Y2RhGa2 in C2/m by r²SCAN → cell volume V 422.6 Å³, number of formula units Z 4
tavorite-type lithium vanadium fluorophosphate by r²SCAN+U → cell volume V (Z = 2) 175.2 Å³, volume per atom 10.95 Å³
HfV2H4 in I41/a by GGA-PBE → cell volume V (Z = 4) 231.2 Å³
Al in Fm-3m by GGA-PBEsol → cell volume V 64.96 Å³, number of atoms in the cell 4
strontium indate in Fd-3m by r²SCAN+rVV10 → cell volume V 841.7 Å³, number of formula units Z 8
HfNb2 in P-6m2 by SCAN → cell volume V 57.35 Å³, number of atoms in the cell 3
Sc2Rh4ZnAl in P4/mmm by GGA-PBEsol → cell volume V (8 atoms) 116.3 Å³, volume per atom 14.54 Å³
K2Sn2S5 in C2/c by BEEF-vdW → cell volume V 1011 Å³, number of formula units Z 4, volume per atom 28.07 Å³
Ni5Pd3B4 in Cm by GGA-PBEsol → cell volume V 247.9 Å³, number of atoms in the cell 24
KAgF2 in P63/mmc by r²SCAN → cell volume V (Z = 2) 131.1 Å³
CoPt3Pd8Ni4 in R3m by MACE-MPA-0 (machine-learned potential) → cell volume V (hexagonal axes) 683.2 Å³, number of formula units Z 3
Rh2Pt7 in P-31m by r²SCAN → cell volume V 134.5 Å³, number of atoms in the cell 9, volume per atom 14.95 Å³
Na2Al2SiSb in P4mm by GGA-PBE → cell volume V 142.9 Å³, number of atoms in the cell 6, volume per atom 23.82 Å³
Pd2Zn3 in P4/mmm by PET-OMat-S (machine-learned potential) → cell volume V 145.9 Å³, number of formula units Z 2, volume per atom 14.59 Å³
RbCuZnS2 in I-4m2 by r²SCAN+rVV10 → cell volume V (Z = 2) 204.9 Å³
B3Al3P5As in Pmm2 by MACE-MPA-0 (machine-learned potential) → cell volume V 194.3 Å³, number of formula units Z 1
SnCO4 in Cc by GGA-PBE → cell volume V (Z = 4) 322.1 Å³, volume per atom 13.42 Å³
Ca2ZnO2Cl2 in I4/mmm by PET-OMAD-S (machine-learned potential) → cell volume V (14 atoms) 224.2 Å³, volume per atom 16.01 Å³
Fe2MnNiB4 in Pm by DFT-LDA → cell volume V (8 atoms) 60.95 Å³
RbFeNbSe3 in P21/m by r²SCAN → cell volume V 296.2 Å³, number of formula units Z 2
Co4NiPt4Cu in Cm by GGA-PBEsol → cell volume V (20 atoms) 252.6 Å³
In in I4/mmm by r²SCAN+SOC → cell volume V (2 atoms) 52.67 Å³
ZrSe2 in P42/nmc by AM05 → cell volume V (Z = 2) 139.9 Å³
hafnium indium carbide in R3m by r²SCAN → cell volume V (hexagonal axes, Z = 3) 211.4 Å³
sodium in C2/m by EAM (force field) → cell volume V 259.4 Å³, number of atoms in the cell 6
FeCo6Pd in P3m1 by EAM (force field) → cell volume V 93.91 Å³, number of formula units Z 1
Tl2PtCl4 in P4/mmm by r²SCAN → cell volume V 215.9 Å³, number of atoms in the cell 7
Y2ScCu3O6 in C2/m by GGA-PBEsol (remark: doubtful: it relaxed to a cell whose proportions differ from the given one's by over 8%) → cell volume V (24 atoms) 340.2 Å³, volume per atom 14.18 Å³
YNiAl2 in Cmcm by rVV10 → cell volume V (16 atoms) 288.0 Å³
Te2SO7 in Pmn21 by HSE06+D3 → cell volume V (20 atoms) 282.8 Å³, volume per atom 14.14 Å³
Hf2SiGeO8 in P-1 by GGA-PBE → cell volume V 129.5 Å³, number of formula units Z 1
Ba3Cu2Ga in C2/m by r²SCAN → cell volume V (Z = 4) 863.5 Å³